Simulation summary

Na3VH6 (R-3) by PBEsol+DMFT -> largest lasting moment of a d shell in the paramagnet 2.133 μB, largest instantaneous moment of a d shell 2.406 μB
Al5P2As3 (I-4m2) by PET-OMat-S (machine-learned potential) -> lowest optical phonon at the zone centre (negative if imaginary) 75.28 cm⁻¹, mean lattice thermal conductivity at 300 K 38.58 W/(m K), lattice thermal conductivity across the c axis at 300 K 46.28 W/(m K), mean lattice thermal conductivity at 300 K with a single isotope of each element 38.58 W/(m K)
NaCu2ZrCl8 (P-1) by r2SCAN+U+rVV10 -> mean Bader basin volume (Na) 9.3 Å³, mean Bader basin volume (Cu) 13.7 Å³, mean Bader basin volume (Zr) 11.7 Å³, mean Bader basin volume (Cl) 29.7 Å³
RhGe2 (Fm-3m) by r2SCAN -> density 8.09 g/cm³, energy above competing phases 90 meV/atom, cohesive energy 4.68 eV/atom, states at Fermi level 0.37 per eV per atom
Na4HgSb2 (R-3m) by r2SCAN+rVV10 -> hole mass (in the ab plane) 0.84 m_e, hole mass (along c) 1.2 m_e
ferrosilite (ferrous metasilicate) (Pbca) by r2SCAN+D4 -> energy of formation -2.36 eV per atom [experimental value: formation enthalpy -2390.4 kJ/mol for Fe2Si2O6 (ferrosilite, 298 K)]
zirconium trisulfide (001) on gallium arsenide (110) by r2SCAN+rVV10 with HSE06 band edges -> valence offset (film less substrate) -1.23 eV, conduction offset (film less substrate) -0.57 eV
LaGeSb (Cmcm) by r2SCAN+rVV10 -> wavelength (dip in reflectance) 480 nm, reflectance (dip in reflectance) 42 %